DFT results

Within r2SCAN+U+rVV10, monoclinic C6H18N2O10Te2V2 (space group #14) is found to have a modulus of rigidity of 14.6 GPa, a Young's modulus of elasticity of 37.0 GPa, a transverse contraction ratio of 0.27, a density of 2.85 g/cm3, a bulk modulus B of 25.0 GPa and an A^U of 1.2. Within WC, hexagonal CoHf3SSeTi3 (space group #174) ((0001)-plane biaxial strain: +1.6%) is found to have a DOS within ~0.2 eV of E_F of 0.621 states/eV per atom.